Simulation summary

Task: estimate the PBEsol+DMFT result for Cu2AuGaSe2S2 (P-42m) (2 + 2 superlattice).
Answer: coefficient of the T-linear term in the electronic heat capacity 11.096 mJ/(mol K²)

Task: estimate the r2SCAN, harmonic, at constant volume result for CaLiO6SbSi (P42/n).
Answer: Cv (r2SCAN, harmonic, T = 298 K) 178 J/(mol K)